DFT results

formula	space group	system	experimental value	functional	result
InGa2Al2Sb5	Imm2	-	-	PET-OMAD-S (machine-learned potential)	lowest zone-center optical phonon frequency (negative if imaginary) 38.44 1/cm; mean linear expansion coefficient α at 300 K 4.411 ppm/°C; average Grüneisen parameter at 300 K 0.481; C_p at 300 K 235.5 J/(mol K); entropy at 298.15 K 384.3 J/(mol K)
RuCuAl6	Fm-3m	-	-	PBEsol	lowest zone-center optical phonon frequency (negative if imaginary) 102.5 1/cm; mean linear expansion coefficient α at 300 K 18.89 ppm/°C; average Grüneisen parameter at 300 K 2.730; C_p at 300 K 191.36 J/(mol K); entropy at 298.15 K 230.00 J/(mol K)
stannite Cu2CdGeSe4	-	-	-	PBEsol	lowest zone-center optical phonon frequency (negative if imaginary) 42.53 1/cm; mean linear expansion coefficient α at 300 K 7.030 ppm/°C; average Grüneisen parameter at 300 K 0.798; C_p at 300 K 191.04 J/(mol K); entropy at 298.15 K 309.60 J/(mol K)
Ba2CaS3	P-3m1	-	-	PET-OMAD-S (machine-learned potential)	lowest zone-center optical phonon frequency (negative if imaginary) 67.22 1/cm; mean linear expansion coefficient α at 300 K 14.03 ppm/°C; in-plane (⊥ c) coefficient of linear thermal expansion at 300 K 20.49 ppm/°C; CTE ∥ c at 300 K 1.125 ppm/°C; average Grüneisen parameter at 300 K 1.462; C_p at 300 K 145.50 J/(mol K)
half-Heusler TaRhSn	-	-	-	PBEsol	lowest zone-center optical phonon frequency (negative if imaginary) 163.7 1/cm; mean linear expansion coefficient α at 300 K 6.123 ppm/°C; average Grüneisen parameter at 300 K 1.643; C_p at 300 K 71.40 J/(mol K); entropy at 298.15 K 99.90 J/(mol K)
TaTiW2	Fm-3m	-	-	r2SCAN	lowest zone-center optical phonon frequency (negative if imaginary) 135.9 1/cm; mean linear expansion coefficient α at 300 K 6.307 ppm/°C; average Grüneisen parameter at 300 K 1.737; C_p at 300 K 98.72 J/(mol K); entropy at 298.15 K 141.08 J/(mol K)
CaScSb	I4/mmm	-	-	PET-OMAD-S (machine-learned potential)	lowest zone-center optical phonon frequency (negative if imaginary) 81.75 1/cm; mean linear expansion coefficient α at 300 K 12.48 ppm/°C; average Grüneisen parameter at 300 K 1.205; C_p at 300 K 72.81 J/(mol K); entropy at 298.15 K 111.39 J/(mol K)
Ga4PAs2Sb	R3m	-	-	PET-OMAD-S (machine-learned potential)	lowest zone-center optical phonon frequency (negative if imaginary) 41.71 1/cm; mean linear expansion coefficient α at 300 K 6.313 ppm/°C; in-plane (⊥ c) coefficient of linear thermal expansion at 300 K 7.039 ppm/°C; CTE ∥ c at 300 K 4.861 ppm/°C; average Grüneisen parameter at 300 K 0.715; C_p at 300 K 186.32 J/(mol K)
Sc5InN6	P-3m1	-	-	PET-OMAD-S (machine-learned potential)	lowest zone-center optical phonon frequency (negative if imaginary) 90.51 1/cm; mean linear expansion coefficient α at 300 K 8.130 ppm/°C; average Grüneisen parameter at 300 K 1.693; C_p at 300 K 235.3 J/(mol K); entropy at 298.15 K 213.1 J/(mol K)
SiGe	Pmma	-	-	PET-OMAD-S (machine-learned potential)	lowest zone-center optical phonon frequency (negative if imaginary) 93.31 1/cm; mean linear expansion coefficient α at 300 K 3.662 ppm/°C; average Grüneisen parameter at 300 K 0.495; C_p at 300 K 43.36 J/(mol K); entropy at 298.15 K 52.64 J/(mol K)
ullmannite-type IrBiS	-	-	-	PBEsol	lowest zone-center optical phonon frequency (negative if imaginary) 80.50 1/cm; mean linear expansion coefficient α at 300 K 7.031 ppm/°C; average Grüneisen parameter at 300 K 1.561; C_p at 300 K 69.66 J/(mol K); entropy at 298.15 K 95.58 J/(mol K)
trigonal BaSi2	P-3m1	at 1 GPa	BaSi2 (Pnma) at ambient pressure: linear thermal expansion coefficient 8.2 10⁻⁶/K (293 to 923 K)	PET-OMAD-S (machine-learned potential)	lowest zone-center optical phonon frequency (negative if imaginary) 144.4 1/cm; mean linear expansion coefficient α at 300 K 10.35 ppm/°C; in-plane (⊥ c) coefficient of linear thermal expansion at 300 K 8.666 ppm/°C; CTE ∥ c at 300 K 13.72 ppm/°C; average Grüneisen parameter at 300 K 1.086; C_p at 300 K 68.73 J/(mol K)
ε-Ti2N	P42/mnm	-	-	PBEsol	lowest zone-center optical phonon frequency (negative if imaginary) 77.92 1/cm; mean linear expansion coefficient α at 300 K 5.411 ppm/°C; average Grüneisen parameter at 300 K 1.325; C_p at 300 K 58.53 J/(mol K); entropy at 298.15 K 51.51 J/(mol K)
Ruddlesden–Popper Sr3Ti2O7	I4/mmm	-	-	PBEsol	lowest zone-center optical phonon frequency (negative if imaginary) 83.93 1/cm; mean linear expansion coefficient α at 300 K 11.99 ppm/°C; in-plane (⊥ c) coefficient of linear thermal expansion at 300 K 13.23 ppm/°C; CTE ∥ c at 300 K 9.529 ppm/°C; average Grüneisen parameter at 300 K 2.062; C_p at 300 K 251.0 J/(mol K)
AgCuAl2S4	I-42m	-	-	PBEsol	lowest zone-center optical phonon frequency (negative if imaginary) 68.77 1/cm; mean linear expansion coefficient α at 300 K 5.223 ppm/°C; average Grüneisen parameter at 300 K 0.653; C_p at 300 K 175.36 J/(mol K); entropy at 298.15 K 231.84 J/(mol K)
ZrTiGe2O8	Immm	-	-	PET-OMAD-S (machine-learned potential)	lowest zone-center optical phonon frequency (negative if imaginary) 72.54 1/cm; mean linear expansion coefficient α at 300 K 5.127 ppm/°C; average Grüneisen parameter at 300 K 1.102; C_p at 300 K 223.0 J/(mol K); entropy at 298.15 K 197.4 J/(mol K)
HfGeO4	Cmmm	-	-	PET-OMAD-S (machine-learned potential)	lowest zone-center optical phonon frequency (negative if imaginary) 113.8 1/cm; mean linear expansion coefficient α at 300 K 3.791 ppm/°C; average Grüneisen parameter at 300 K 0.871; C_p at 300 K 113.22 J/(mol K); entropy at 298.15 K 110.88 J/(mol K)
GaAlSb2	R3m	-	-	r2SCAN	lowest zone-center optical phonon frequency (negative if imaginary) 46.17 1/cm; C_p at 300 K 93.32 J/(mol K)
MgNi2Al	Fm-3m	-	-	LDA	lowest zone-center optical phonon frequency (negative if imaginary) 167.5 1/cm; mean linear expansion coefficient α at 300 K 12.62 ppm/°C; average Grüneisen parameter at 300 K 1.792; C_p at 300 K 92.24 J/(mol K); entropy at 298.15 K 104.84 J/(mol K)
MgZr2Sn	P4/mmm	-	-	PBEsol	lowest zone-center optical phonon frequency (negative if imaginary) 134.6 1/cm; mean linear expansion coefficient α at 300 K 10.13 ppm/°C; average Grüneisen parameter at 300 K 1.499; C_p at 300 K 97.88 J/(mol K); entropy at 298.15 K 138.60 J/(mol K)
TaSi	P213	-	-	r2SCAN	lowest zone-center optical phonon frequency (negative if imaginary) 118.0 1/cm; mean linear expansion coefficient α at 300 K 5.884 ppm/°C; average Grüneisen parameter at 300 K 1.511; C_p at 300 K 45.50 J/(mol K); entropy at 298.15 K 55.68 J/(mol K)
Hf3WC4	Pm-3m	-	-	PET-OMAD-S (machine-learned potential)	lowest zone-center optical phonon frequency (negative if imaginary) 129.1 1/cm; mean linear expansion coefficient α at 300 K 6.889 ppm/°C; average Grüneisen parameter at 300 K 1.963; C_p at 300 K 152.80 J/(mol K); entropy at 298.15 K 167.68 J/(mol K)
TiTaMoAl	F-43m	-	-	r2SCAN	lowest zone-center optical phonon frequency (negative if imaginary) 165.4 1/cm; mean linear expansion coefficient α at 300 K 6.527 ppm/°C; average Grüneisen parameter at 300 K 1.518; C_p at 300 K 92.88 J/(mol K); entropy at 298.15 K 114.92 J/(mol K)
MgTiRhAl	F-43m	-	-	PET-OMAD-S (machine-learned potential)	lowest zone-center optical phonon frequency (negative if imaginary) 168.8 1/cm; mean linear expansion coefficient α at 300 K 10.71 ppm/°C; average Grüneisen parameter at 300 K 1.717; C_p at 300 K 90.56 J/(mol K); entropy at 298.15 K 106.16 J/(mol K)
Mo3In	Pm-3n	-	-	r2SCAN	lowest zone-center optical phonon frequency (negative if imaginary) 96.62 1/cm; mean linear expansion coefficient α at 300 K 6.815 ppm/°C; average Grüneisen parameter at 300 K 1.921; C_p at 300 K 95.84 J/(mol K); entropy at 298.15 K 122.72 J/(mol K)
W3Ta	P4/mmm	-	-	r2SCAN	lowest zone-center optical phonon frequency (negative if imaginary) 149.7 1/cm; mean linear expansion coefficient α at 300 K 4.485 ppm/°C; average Grüneisen parameter at 300 K 1.611; C_p at 300 K 96.44 J/(mol K); entropy at 298.15 K 131.96 J/(mol K)
Sn2GeSiO8	Cmmm	-	-	r2SCAN	lowest zone-center optical phonon frequency (negative if imaginary) 130.3 1/cm; mean linear expansion coefficient α at 300 K 4.095 ppm/°C; average Grüneisen parameter at 300 K 1.070; C_p at 300 K 207.1 J/(mol K); entropy at 298.15 K 171.0 J/(mol K)
MgCd2S3	I-4m2	-	-	PBEsol	lowest zone-center optical phonon frequency (negative if imaginary) 50.94 1/cm; mean linear expansion coefficient α at 300 K 3.914 ppm/°C; average Grüneisen parameter at 300 K 0.451; C_p at 300 K 136.62 J/(mol K); entropy at 298.15 K 196.80 J/(mol K)
MoAl	Cmmm	-	-	PET-OMAD-S (machine-learned potential)	lowest zone-center optical phonon frequency (negative if imaginary) 89.08 1/cm; mean linear expansion coefficient α at 300 K 7.872 ppm/°C; average Grüneisen parameter at 300 K 1.765; C_p at 300 K 45.06 J/(mol K); entropy at 298.15 K 51.30 J/(mol K)
ScNiC2	Amm2	-	-	PET-OMAD-S (machine-learned potential)	lowest zone-center optical phonon frequency (negative if imaginary) 219.1 1/cm; mean linear expansion coefficient α at 300 K 12.18 ppm/°C; average Grüneisen parameter at 300 K 1.897; C_p at 300 K 74.48 J/(mol K); entropy at 298.15 K 71.16 J/(mol K)
Al2PSb	R-3m	-	-	PBEsol	lowest zone-center optical phonon frequency (negative if imaginary) 112.5 1/cm; mean linear expansion coefficient α at 300 K 13.85 ppm/°C; average Grüneisen parameter at 300 K 1.721; C_p at 300 K 95.68 J/(mol K); entropy at 298.15 K 129.56 J/(mol K)
Ge3SiO8	P2/m	-	-	PET-OMAD-S (machine-learned potential)	lowest zone-center optical phonon frequency (negative if imaginary) 147.4 1/cm; mean linear expansion coefficient α at 300 K 5.630 ppm/°C; average Grüneisen parameter at 300 K 1.273; C_p at 300 K 201.4 J/(mol K); entropy at 298.15 K 158.0 J/(mol K)